Calculated properties

Task: estimate the HSE result for NaMgHgSb in F-43m, No. 216.
Answer: calculated smallest valence-to-conduction band separation at the same k-point 0.77 eV, calculated band gap including spin-orbit coupling 0.24 eV and calculated direct band gap with SOC 0.53 eV

Task: estimate the r2SCAN+rVV10 result for BaYAlSe4 in P21/m.
Answer: number of electrons in occupied 5p states per Ba atom 6.0, occupied Ba 5p band center relative to the valence band maximum -12.96 eV, number of electrons in occupied 4d states per Y atom 1.7, number of electrons in occupied 3p states per Al atom 1.8, number of electrons in occupied 4p states per Se atom 4.9 and occupied Se 4p band center relative to the valence band maximum -2.20 eV

Task: estimate the HSE result for Al2F7 in R3m, No. 160.
Answer: calculated band gap 6.93 eV

Task: estimate the GGA-PBEsol result for HfNb2Au9 in P-3m1, No. 164 (keeping the Nb2VAu9 lattice) (remark: doubtful: a missing or small moment may come from starting with too little spin, or none).
Answer: lowest Γ-point phonon frequency excluding acoustic modes (imaginary reported as negative) 12.42 cm-1

Task: estimate the r²SCAN result for Ir2TaIn in P4/mmm, No. 123.
Answer: (V_xx − V_yy)/V_zz at the Ta site 0.00, principal EFG component V_zz at the In site -2.74 ×10²¹ V/m² and (V_xx − V_yy)/V_zz at the In site 0.00

Q: What does r2SCAN+U give for Ba2MgMo4O10(SeO3)4 in P1, No. 1?
A: The first-neighbor distance r(Se–O) is 1.69 Å, the first-neighbor distance r(Mo–O) is 1.70 Å, the first-neighbor distance r(Mg–O) is 1.90 Å and the first-neighbor distance r(Ba–O) is 2.63 Å.

Task: estimate the HSE result for CsU(AsO4)2 in P-3m1, No. 164.
Answer: maximum absolute site-projected moment within U spheres 0.88 μ_B

Q: What does r²SCAN give for Li4Y3BiS8 in R-3m, No. 166?
A: The calculated band gap including spin-orbit coupling is 2.15 eV.

Q: What does r²SCAN give for Sr2ZnSnO5 in Cmc21, No. 36?
A: The formation energy is -2.35 eV atom⁻¹.

Task: estimate the r2SCAN+rVV10 result for a-Ti0.62Bi0.38O1.81 (remark: a learned potential made the glass).
Answer: average Born dynamical charge of bismuth 4.56 e, average Born dynamical charge of oxygen -2.70 e and average Born dynamical charge of titanium 5.08 e

Q: What does r2SCAN+rVV10 give for cubic Cu(110) grown on trigonal CaO2H2(0001) (remark: this method failed a lab check: work of separation)?
A: The W_sep is 0.536 J m⁻².

Task: estimate the r2SCAN+rVV10 result for CrSeS in P-3m1.
Answer: principal EFG component V_zz at the S site -5.54 ×10²¹ V/m², (V_xx − V_yy)/V_zz at the S site 0.05, magnitude of C_Q(S) 9.29 MHz and max. NQR freq. (S) 4.65 MHz

Q: What does r²SCAN give for BaCu3O4 in Cmmm, No. 65 (at 600 kelvin)?
A: The κ_lat is 2.8 W/m-K, the κ_L (isotopically pure) is 2.9 W/m-K, the lattice thermal conductivity at a grain size of 100 nm is 2.5 W/m-K, the thermal diffusivity of the lattice is 1.1 mm²/s, the constant-volume volumetric heat capacity ρc_v is 2.63 MJ/(m³ K) and the heat-capacity-weighted anharmonic linewidth (% of frequency) is 6.3.

Q: What does r2SCAN+rVV10 give for CsGdMgTe3 in Cmcm, No. 63?
A: The electron DOS mass m_de is 19 m₀, the effective density of states at the conduction band edge at room temperature is 2.1e+21 cm^-3, the energy separation to the next conduction band of the same spin is 0.00 eV, the m_h* is 0.66 m₀, the m_h* (DOS) is 1.0 m₀ and the effective density of states in the valence band at room temperature is 2.7e+19 cm^-3.

Q: What does r²SCAN give for Ce3Pb5Sn2 in Cmmm?
A: The (ρλ)_max (worst transport axis) is 30.8 ×10⁻¹⁶ Ω m² and the degree of spin polarization of the current is -3 %.

Task: estimate the r²SCAN result for Ca2YSbO6 in R3, No. 146.
Answer: number of electrons in occupied 4d states per Y atom 1.3, occupied Y 4d band center relative to the valence band maximum -2.12 eV, number of electrons in occupied 5s states per Sb atom 0.7, occupied Sb 5s band center relative to the valence band maximum -6.96 eV, number of electrons in occupied 5p states per Sb atom 1.1 and occupied Sb 5p band center relative to the valence band maximum -3.78 eV

Q: What does r2SCAN + SOC give for C10H6F4O4 in P21/c?
A: The spin splitting of the valence band is 0.00 meV, the valence-band spin-splitting coefficient α is 0.00 eV Å, the spin-splitting energy ΔE (CB) is 0.00 meV and the spin-splitting coefficient α_CB is 0.00 eV Å.

Task: estimate the r2SCAN+rVV10 result for Im-3m K(110) on Fd-3m Bi2Ru2O7(110), fit 2.
Answer: W_sep 1.73 J m⁻², shortest interatomic distance across the interface 2.53 Å and contact potential across the interface -2.05 eV

Q: What does r2SCAN + SOC give for hole transport in barium metasilicate in C2/c, No. 15 (remark: The holes are so heavy that they may hop rather than move in bands, which the calculation assumes)?
A: The Seebeck coefficient (1e+18 cm⁻³ doping, 600 K) is 794 μV K⁻¹, the Seebeck coefficient (1e+19 cm⁻³ doping, 600 K) is 596 μV K⁻¹, the Seebeck coefficient (1e+20 cm⁻³ doping, 600 K) is 397 μV K⁻¹ and the Seebeck coefficient (1e+21 cm⁻³ doping, 600 K) is 204 μV K⁻¹.

Q: What does G0W0@r2SCAN give for tetragonal CsAuCl3 perovskite in I4/mmm, No. 139 (after r2SCAN+rVV10 structural relaxation)?
A: The calculated smallest valence-to-conduction band separation at the same k-point is 1.22 eV.

Q: What does PET-OMat-S (machine-learned potential) give for Ca2Cu2In in Immm, No. 71 (keeping the Ba2Cu2In lattice) (remark: doubtful: it relaxed to a cell whose proportions differ from the given one's by over 8%)?
A: The lowest Γ-point phonon frequency excluding acoustic modes (imaginary reported as negative) is 49.91 cm-1.

Q: What does r2SCAN+U+rVV10 give for Rb2NaVBr6 in Fm-3m?
A: The max. NQR freq. (Br) is 75.5 MHz.

Q: What does r2SCAN shifted to the HSE06 gap give for K2Ca2(CO3)3 in R3?
A: The refractive index in the long-wavelength limit is 1.60, the high-frequency dielectric constant is 2.55, the index of refraction n for 589 nm light is 1.61, the optical anisotropy Δn in the long-wavelength limit is 0.019, the birefringence value (Δn) at λ = 589 nm is 0.020 and the Abbe value is 65.

Task: estimate the r2SCAN with HSE06 band edges result for N(O) in tetragonal perovskite strontium tin oxide (position 4a, x/a = 0, y/b = 0, z/c = 0.25).
Answer: E(+3/+2) - E_VBM 0.92 eV, E_CBM - E(+3/+2) 2.56 eV, E(+2/+1) - E_VBM 1.07 eV, E_CBM - E(+2/+1) 2.41 eV, donor ionization energy (+1/0) 2.13 eV and acceptor ionization energy (0/-1) 2.32 eV